- ZrK2Ge2O7 (C2/c), conduction electrons: HSE06+SOC maximum PF/τ at 300 K with a Seebeck coefficient of at least 100 μV/K in magnitude 2.9 ×10¹⁰ W/(m K² s), maximum PF/τ at 600 K with a Seebeck coefficient of at least 100 μV/K in magnitude 7.8 ×10¹⁰ W/(m K² s), maximum PF/τ at 900 K with a Seebeck coefficient of at least 100 μV/K in magnitude 15 ×10¹⁰ W/(m K² s)
- VSn2Se5S (Cm): PBEsol+DMFT largest screened d-shell local moment in the paramagnetic phase 1.189 μB, highest instantaneous on-site magnetic moment of the d electrons 2.022 μB, QP mass enhancement 2.055
- PdZrF6 (R-3): r2SCAN+rVV10 maximum local moment m_max 1.46 μB, magnetic polarization J 0.00 T, ferromagnetic stabilization energy relative to the lowest competing magnetic order -5 meV per magnetic atom
- V6PtSb (Pm-3), 121Sb Mössbauer spectrum: r2SCAN meta-GGA δ(Sb) relative to InSb 3.29 mm/s, Sb Mössbauer quadrupole coupling constant e²qQ -0.42 mm/s, main component V_zz of the EFG tensor at Sb 0.96 ×10²¹ V/m², asymmetry parameter of the electric field gradient at Sb 0.08
- Pnma LaInO3(100) on P63/mmc LaSeF(10-12): r2SCAN+rVV10 with HSE06 band edges valence band offset (film relative to the substrate) -1.38 eV, conduction band offset (film relative to the substrate) 0.52 eV
- Sn2PtFeTa2 (I-42d), at a temperature of 600 K: r2SCAN meta-GGA lattice thermal conductivity (κ_l) along [100] 5.3 W/(m K), κ_lat (b axis) 5.3 W/(m K), κ_L along c 4.7 W/(m K)
- ScMnNiSi2 (I-4m2): r2SCAN meta-GGA normalized volume derivative of the magnetic moment, (V/M)(dM/dV) 1.21, incompressibility K 125 GPa
- cubic CdTe(110)/orthorhombic BaB2Se6(001) interface: r2SCAN+rVV10 work of separation per unit area 0.24 J/m2, smallest cross-interface atomic separation 2.90 Å, interface dipole Δ -0.10 eV
- MnNaK2O4(111) slab (Fddd), O termination above K and MnO, from the bulk band edges: r2SCAN+U surface ionization energy 4.8 eV
- GaScO3 (P63cm), at a temperature of 300 K: r2SCAN meta-GGA lattice thermal conductivity (κ_l) along [100] 13 W/(m K), κ_lat (b axis) 13 W/(m K), κ_L along c 13 W/(m K)
- Ru2BaP2 (Fmmm): DFT (PBEsol) density of electronic states g(E) within roughly 0.4 eV on either side of the Fermi level 0.342 states/eV per atom
- RhAu3Zn7 (Cmcm): r2SCAN meta-GGA rhodium 4d occupation number per atom 8.8, occupied Rh 4d band center relative to the Fermi level -2.35 eV, gold 5d occupation number per atom 9.8, occupied Au 5d band center relative to the Fermi level -5.21 eV, zinc 3d occupation number per atom 10, occupied Zn 3d band center relative to the Fermi level -7.65 eV
- GaNiEr3S7 (P63): r2SCAN meta-GGA √⟨u²⟩ per Cartesian component for Er at 298 K 0.089 Å, √⟨u²⟩ per Cartesian component for Ni at 298 K 0.090 Å, √⟨u²⟩ per Cartesian component for Ga at 298 K 0.086 Å, √⟨u²⟩ per Cartesian component for S at 298 K 0.087 Å
- c-silicon, O at an interstitial site next to N at an interstitial site: HSE06 hybrid DFT (remark: shallow levels aren't counted) q_max (most positive stable charge) 1 e, most negative stable charge state -1 e
- LiVO5Te (P212121), Te antisite on the Li site: r2SCAN with HSE06 band edges free-to-bound emission linewidth at 300 K (hole capture in charge state +2) 0.64 eV
- ZnCu2PtSc4 (R-3m): r2SCAN meta-GGA ω_p 3.90 eV, RMS Fermi velocity 4.27 ×10⁵ m/s, resistivity–mean free path product (ρλ) 14.3 ×10⁻¹⁶ Ω m², minimum plasma frequency 3.88 eV, maximum plasma frequency 3.91 eV, figure of merit ρλ along the optimal transport axis 14.2 ×10⁻¹⁶ Ω m²